DFT results

r²SCAN gives Sc6Ru5Ge (Immm) a unit cell volume of 398.5 Å³, a number of atoms in the cell of 24 and a volume per atom of 16.61 Å³.
r²SCAN predicts that LiAgV2Te3 (P63mc) has a unit cell volume of 324.0 Å³ and a number of formula units Z of 2.